First-principles data

amorphous Ge16Sn12Se72
functional: r²SCAN+rVV10
remark: a learned potential made the glass; this method failed its lab check; its conductivities tend to be low
κ$_{AF}$(100 K): 0.123 W/(m·K)
κ$_{AF}$(150 K): 0.130 W/(m·K)
κ$_{AF}$(200 K): 0.133 W/(m·K)
κ$_{AF}$(250 K): 0.134 W/(m·K)
κ$_{AF}$(400 K): 0.136 W/(m·K)
κ$_{AF}$(500 K): 0.136 W/(m·K)

(Hf$_{0.75}$Si$_{0.13}$Ge$_{0.12}$)O$_2$ glass
functional: r²SCAN+rVV10
remark: a learned potential made the glass; this method failed its lab check; its conductivities tend to be low
κ$_{AF}$(100 K): 0.354 W/(m·K)
κ$_{AF}$(150 K): 0.482 W/(m·K)
κ$_{AF}$(200 K): 0.580 W/(m·K)
κ$_{AF}$(250 K): 0.653 W/(m·K)
κ$_{AF}$(400 K): 0.774 W/(m·K)
κ$_{AF}$(500 K): 0.812 W/(m·K)

ZrO$_2$ glass
functional: r²SCAN+rVV10
remark: a learned potential made the glass; this method failed its lab check; its conductivities tend to be low
κ$_{AF}$(100 K): 0.504 W/(m·K)
κ$_{AF}$(150 K): 0.728 W/(m·K)
κ$_{AF}$(200 K): 0.887 W/(m·K)
κ$_{AF}$(250 K): 0.997 W/(m·K)
κ$_{AF}$(400 K): 1.17 W/(m·K)
κ$_{AF}$(500 K): 1.22 W/(m·K)

Te-Si glass (21 at.% Si, balance Te)
functional: r²SCAN+rVV10
remark: a learned potential made the glass; this method failed its lab check; its conductivities tend to be low
κ$_{AF}$(100 K): 0.107 W/(m·K)
κ$_{AF}$(150 K): 0.111 W/(m·K)
κ$_{AF}$(200 K): 0.113 W/(m·K)
κ$_{AF}$(250 K): 0.114 W/(m·K)
κ$_{AF}$(400 K): 0.115 W/(m·K)
κ$_{AF}$(500 K): 0.116 W/(m·K)

Te-Se-Ge glass (32 at.% Se and 13 at.% Ge, balance Te)
functional: r²SCAN+rVV10
remark: a learned potential made the glass; this method failed its lab check; its conductivities tend to be low
κ$_{AF}$(100 K): 0.121 W/(m·K)
κ$_{AF}$(150 K): 0.125 W/(m·K)
κ$_{AF}$(200 K): 0.127 W/(m·K)
κ$_{AF}$(250 K): 0.128 W/(m·K)
κ$_{AF}$(400 K): 0.128 W/(m·K)
κ$_{AF}$(500 K): 0.129 W/(m·K)

ITZO glass (In:Zn:Sn = 55:24:21)
functional: r²SCAN+rVV10
remark: a learned potential made the glass; this method failed its lab check; its conductivities tend to be low
κ$_{AF}$(100 K): 0.445 W/(m·K)
κ$_{AF}$(150 K): 0.581 W/(m·K)
κ$_{AF}$(200 K): 0.675 W/(m·K)
κ$_{AF}$(250 K): 0.738 W/(m·K)
κ$_{AF}$(400 K): 0.835 W/(m·K)
κ$_{AF}$(500 K): 0.863 W/(m·K)

Te-Ge-Sn-Si glass (29 at.% Ge, 12 at.% Sn and 9 at.% Si, balance Te)
functional: r²SCAN+rVV10
remark: a learned potential made the glass; this method failed its lab check; its conductivities tend to be low
κ$_{AF}$(100 K): 0.144 W/(m·K)
κ$_{AF}$(150 K): 0.150 W/(m·K)
κ$_{AF}$(200 K): 0.152 W/(m·K)
κ$_{AF}$(250 K): 0.154 W/(m·K)
κ$_{AF}$(400 K): 0.155 W/(m·K)
κ$_{AF}$(500 K): 0.155 W/(m·K)

P$_2$O$_5$ glass
functional: r²SCAN+rVV10
remark: a learned potential made the glass; this method failed its lab check; its conductivities tend to be low
κ$_{AF}$(600 K): 0.704 W/(m·K)

hafnium aluminum silicon oxide glass (Hf$_{0.51}$Al$_{0.34}$Si$_{0.15}$O$_{1.83}$)
functional: r²SCAN+rVV10
remark: a learned potential made the glass; this method failed its lab check; its conductivities tend to be low
κ$_{AF}$(100 K): 0.360 W/(m·K)
κ$_{AF}$(150 K): 0.521 W/(m·K)
κ$_{AF}$(200 K): 0.647 W/(m·K)
κ$_{AF}$(250 K): 0.741 W/(m·K)
κ$_{AF}$(400 K): 0.902 W/(m·K)
κ$_{AF}$(500 K): 0.954 W/(m·K)

amorphous Ge24Te76
functional: r²SCAN+rVV10
remark: a learned potential made the glass; this method failed its lab check; its conductivities tend to be low
κ$_{AF}$(100 K): 0.117 W/(m·K)
κ$_{AF}$(150 K): 0.121 W/(m·K)
κ$_{AF}$(200 K): 0.122 W/(m·K)
κ$_{AF}$(250 K): 0.123 W/(m·K)
κ$_{AF}$(400 K): 0.124 W/(m·K)
κ$_{AF}$(500 K): 0.124 W/(m·K)

silicon aluminum magnesium oxide glass (Si$_{0.56}$Al$_{0.23}$Mg$_{0.21}$O$_{1.675}$)
functional: r²SCAN+rVV10
remark: a learned potential made the glass; this method failed its lab check; its conductivities tend to be low
κ$_{AF}$(600 K): 1.20 W/(m·K)

Te-Ge-As glass (27 at.% Ge and 19 at.% As, balance Te)
functional: r²SCAN+rVV10
remark: a learned potential made the glass; this method failed its lab check; its conductivities tend to be low
κ$_{AF}$(100 K): 0.125 W/(m·K)
κ$_{AF}$(150 K): 0.131 W/(m·K)
κ$_{AF}$(200 K): 0.133 W/(m·K)
κ$_{AF}$(250 K): 0.134 W/(m·K)
κ$_{AF}$(400 K): 0.135 W/(m·K)
κ$_{AF}$(500 K): 0.135 W/(m·K)